DFT results

* RbLiWO$_4$ (No. 82): r2SCAN total magnetic moment 0.00 μB/formula unit
* cerium dialuminide (No. 227): rev-vdW-DF2 total magnetic moment 0.92 μB/formula unit
* Cs7Mn2F11 (I4/mmm): r2SCAN+U total magnetic moment 0.00 μB/formula unit
* GdScS$_3$ (No. 62): r2SCAN total magnetic moment 0.00 μB/formula unit